DFT results

Crystal  Space group  Theory  Remark  Result
C12H10O4S2  P-1  r2SCAN+rVV10  -  ⟨q_Bader⟩(C) 0.28 e; ⟨q_Bader⟩(H) 0.08 e; ⟨q_Bader⟩(O) -1.19 e; ⟨q_Bader⟩(S) 0.28 e
LaZnPO  R-3m  HSE06  doubtful: it includes the strain energy of another functional's geometry  enthalpy of formation -2.04 eV/atom
RbDyGeBr6  P312  r2SCAN+rVV10  -  enthalpy of formation -1.58 eV/atom
C2H14F4O5SeZr  P-1  LDA  doubtful  hole effective mass (harmonic mean over directions) 6.264 m0
Ni3Pt4Al  I4/mmm  PBEsol  -  resistivity ρ at 300 K 17.0 uOhm cm
ScTiIn2  P4/mmm  r2SCAN  -  largest sphere-integrated spin magnetic moment 1.46 μ_B
Cu4MnTe4  I-42m  r2SCAN  -  mass per unit volume 6.48 g/cm3; energy above the lowest-energy combination of other phases 18 meV atom⁻¹; cohesion energy 3.28 eV/atom; total DOS at the Fermi energy 0.47 per eV per atom
TaNiCo2Cu2  Imm2  r2SCAN  -  net spin moment 0.41 μ_B/atom